Calculated properties

Na2TaWO6 in R-3; DFT (PBEsol); square-wire resistivity ρ (w = 8 nm, T = 300 K, SOC included): 39.5 μΩ-cm